First-principles data

| Crystal | Space group | System | Theory | Distance from neptunium to the furthest atom in its first coordination sphere [Å] | Strain perpendicular to the (001) plane [%] |
|---|---|---|---|---|---|
| NpSi2 | C2/c | (001) biaxial strain, ε = +3% | GGA-PBEsol | 3.064 | -2.275 |